tetragonal strontium zirconium nitride (SrZrN2) (space group No. 129) by PBEsol on HSE06 bands+SOC → electron mobility at 300 K (mean over directions) 72.32 cm²/(V s), electron mobility at 300 K (in the basal plane) 108.4 cm²/(V s), electron mobility at 300 K (along c) 0.093 cm²/(V s)